Within r²SCAN+rVV10, amorphous TiO₂-PbO (molar ratio 73:27) (remark: a learned potential made the glass) is found to have an electronic contribution to the dielectric constant of 5.39 and an ε(0) of 32.8.

amorphous Si₀.₄₁Al₀.₃₈Ca₀.₂₁O₀.₆₄N₀.₆₄ was studied in r²SCAN+rVV10 (remark: a learned potential made the glass), where its electronic contribution to the dielectric constant equals 3.48 and its ε(0) equals 9.73.

amorphous Se₉₁As₉ was studied in r²SCAN+rVV10 (remark: a learned potential made the glass), where its electronic contribution to the dielectric constant equals 7.50 and its ε(0) equals 8.95.